DFT results

Cr3Pt(111) in Pm-3n, top layer a half-occupied layer of Pt, then 3 Cr by r2SCAN => work function 4.07 eV
MoPt5, (010)-oriented film, ca. 12 Å thick, outermost platinum exchanged for iridium by HSE06 => work function 5.16 eV
Ti3Si2(211) in P4/mbm by r2SCAN => work function 4.02 eV
TiNb2Co2NiSi3 in Pnma, (121) surface, no spin by r2SCAN => work function 4.48 eV
TaNiB2 in Pnma, (100) surface, no spin by r2SCAN => work function 4.33 eV
D022 NbPd3 in I4/mmm, (001) surface, ending in half a plane of Pd over NbPd by r2SCAN => work function 4.26 eV
YAgSb2 in P4/nmm, (113) surface by r2SCAN => work function 4.21 eV
C15 CaPt2(331) by r2SCAN => work function 3.42 eV
Mo2P(111) in Fm-3m by r2SCAN => work function 4.21 eV
Ti4InN(021) in Cmcm, top layer a half-occupied layer of Ti, then In by r2SCAN => work function 3.91 eV
Ni3Ga3Ge2(10-14) in R-3m, ISPIN = 1 by r2SCAN => work function 4.55 eV
YAuGe(10-12) in P6_3mc, top layer a half-occupied layer of Au, then Ge by r2SCAN => work function 4.26 eV
CeSn3(100) in Pm-3m, top layer CeSn, then 2 Sn by r2SCAN => work function 3.33 eV
B2 ScRh in Pm-3m, (100) surface, ending in Sc over Rh by r2SCAN => work function 3.57 eV
Pd2AuCuSn4, (10-10)-oriented film, ca. 11 Å thick, outermost tin exchanged for lead by HISS+SOC => work function 4.10 eV
LaYO2(02-21) in R-3m by r2SCAN => work function 2.50 eV